Q: What does r²SCAN+rVV10 give for triclinic IrTe2 [P-1]?
A: The elastic stiffness constant C24 is -11.8 GPa, the elastic stiffness constant C25 is -0.6 GPa, the elastic stiffness constant C26 is -1.2 GPa, the elastic stiffness constant C34 is -25.0 GPa, the elastic stiffness constant C35 is -2.1 GPa and the elastic stiffness constant C36 is -1.0 GPa.

Q: What does r²SCAN give for SnInRh [#216]?
A: The elastic stiffness constant C11 is 159 GPa, the elastic stiffness constant C12 is 90.6 GPa and the elastic stiffness constant C44 is 36.7 GPa.

Q: What does r²SCAN give for SnPtSc2 [#11]?
A: The elastic stiffness constant C44 is 63.9 GPa, the elastic stiffness constant C55 is 41.8 GPa, the elastic stiffness constant C66 is 76.4 GPa, the elastic stiffness constant C15 is 23.0 GPa, the elastic stiffness constant C25 is 0.0 GPa and the elastic stiffness constant C35 is -3.6 GPa.

Q: What does r²SCAN+rVV10 give for MnBi2Cs2S5 [#62]?
A: The elastic stiffness constant C11 is 52.0 GPa, the elastic stiffness constant C12 is 23.0 GPa, the elastic stiffness constant C13 is 20.3 GPa, the elastic stiffness constant C22 is 65.7 GPa, the elastic stiffness constant C23 is 19.3 GPa and the elastic stiffness constant C33 is 57.4 GPa.

Q: What does r²SCAN give for ordered Ga1.5Al0.5O3 [#2]?
A: The elastic stiffness constant C44 is 84.3 GPa, the elastic stiffness constant C55 is 62.4 GPa, the elastic stiffness constant C66 is 108 GPa, the elastic stiffness constant C14 is -15.0 GPa, the elastic stiffness constant C15 is 0.1 GPa and the elastic stiffness constant C16 is 0.1 GPa.

Q: What does r²SCAN+U give for AgNiO5As [#2]?
A: The elastic stiffness constant C45 is 5.5 GPa, the elastic stiffness constant C46 is 3.6 GPa and the elastic stiffness constant C56 is 18.4 GPa.

Task: estimate the r²SCAN result for AgLaAs [#194].
Answer: elastic stiffness constant C11 152 GPa, elastic stiffness constant C12 65.3 GPa, elastic stiffness constant C13 54.7 GPa, elastic stiffness constant C33 91.2 GPa and elastic stiffness constant C44 41.1 GPa

Q: What does r²SCAN give for GaPdHf2 [#38]?
A: The elastic stiffness constant C44 is 41.5 GPa, the elastic stiffness constant C55 is 76.9 GPa and the elastic stiffness constant C66 is 107 GPa.

Q: What does r²SCAN give for SnInZnS4 [#74]?
A: The elastic stiffness constant C44 is 40.2 GPa, the elastic stiffness constant C55 is 30.8 GPa and the elastic stiffness constant C66 is 15.7 GPa.

Task: estimate the r²SCAN+rVV10 result for C13H9AgN4O3 [#9].
Answer: elastic stiffness constant C46 5.6 GPa

Q: What does r²SCAN give for CrInZnS4 [#74]?
A: The elastic stiffness constant C11 is 146 GPa, the elastic stiffness constant C12 is 42.3 GPa, the elastic stiffness constant C13 is 64.5 GPa, the elastic stiffness constant C22 is 143 GPa, the elastic stiffness constant C23 is 67.9 GPa and the elastic stiffness constant C33 is 127 GPa.

Q: What does r²SCAN+rVV10 give for C20H18CdN2O10 [P-1]?
A: The elastic stiffness constant C11 is 51.1 GPa, the elastic stiffness constant C12 is 19.4 GPa, the elastic stiffness constant C13 is 21.9 GPa, the elastic stiffness constant C22 is 35.0 GPa, the elastic stiffness constant C23 is 10.2 GPa and the elastic stiffness constant C33 is 39.4 GPa.

Task: estimate the r²SCAN result for IrY2Ge [#11].
Answer: elastic stiffness constant C11 139 GPa, elastic stiffness constant C12 88.4 GPa, elastic stiffness constant C13 57.7 GPa, elastic stiffness constant C22 128 GPa, elastic stiffness constant C23 96.6 GPa and elastic stiffness constant C33 123 GPa

Task: estimate the r²SCAN+rVV10 result for Ag2SiSe3 [#36].
Answer: elastic stiffness constant C11 46.7 GPa, elastic stiffness constant C12 45.6 GPa, elastic stiffness constant C13 32.1 GPa, elastic stiffness constant C22 83.8 GPa, elastic stiffness constant C23 48.9 GPa and elastic stiffness constant C33 77.9 GPa

Task: estimate the r²SCAN result for YbFe6Ga6 [Immm].
Answer: elastic stiffness constant C11 256 GPa, elastic stiffness constant C12 48.0 GPa, elastic stiffness constant C13 78.5 GPa, elastic stiffness constant C22 256 GPa, elastic stiffness constant C23 42.2 GPa and elastic stiffness constant C33 267 GPa

Q: What does r²SCAN give for MoGdO4Br [#2]?
A: The elastic stiffness constant C11 is 102 GPa, the elastic stiffness constant C12 is 19.4 GPa, the elastic stiffness constant C13 is 41.8 GPa, the elastic stiffness constant C22 is 126 GPa, the elastic stiffness constant C23 is 20.0 GPa and the elastic stiffness constant C33 is 112 GPa.